Computed values

DFT (PBEsol) predicts that SeZn (space group R3m, no. 160) has a volume of the unit cell (hexagonal axes) of 403.5 Å³ and a number of formula units Z of 9.
r2SCAN meta-GGA predicts that AsAu2Cs (space group Pnma, no. 62) has a unit cell volume of 533.3 Å³, a number of atoms in the cell of 16 and a volume per atom of 33.33 Å³.
DFT-LDA gives NaAgC2 (space group P4/mmm) a unit cell volume (4 atoms) of 68.02 Å³.
DFT (PBEsol) gives Hg3Se5Zn2 (space group R3m, no. 160) a conventional cell volume (hexagonal axes) of 788.5 Å³, a number of formula units Z of 3 and a volume per atom of 26.28 Å³.
AM05 gives La3Ni (space group Pnma) a cell volume of 450.7 Å³, a number of atoms in the cell of 16 and a volume per atom of 28.17 Å³.
vdW-DF2 predicts that Ga2LaSc (space group Cmmm, no. 65) has a conventional cell volume of 195.4 Å³ and a number of atoms in the cell of 8.
WC predicts that CdKRbTe2 (space group I-4m2, no. 119) has a cell volume V of 378.3 Å³ and a number of formula units Z of 2.
rev-vdW-DF2 predicts that Se8SnW3 (space group P-6m2, no. 187) has a unit cell volume (12 atoms) of 261.0 Å³.